Compound  Space group  Theory  Result
orthorhombic Ba4Li3AgAs4  No. 44  r2SCAN meta-GGA  unit cell volume (Z = 2) 658.7 Å³; volume per atom 27.45 Å³
orthorhombic Zn3SeTe2  No. 44  r2SCAN meta-GGA  unit cell volume 318.0 Å³; number of atoms in the cell 12
trigonal Ge11Sn  No. 156  DFT-LDA  unit cell volume 278.6 Å³; number of atoms in the cell 12; volume per atom 23.22 Å³
rhombohedral NbTe2H  No. 160  HSE06+D3(BJ)  unit cell volume (hexagonal axes, 12 atoms) 221.4 Å³